{"formula": "monoclinic Na₃CoAsO₇B", "sg": "#11", "xc": "r2SCAN+U", "computed E_g (direct) [eV]": 2.68}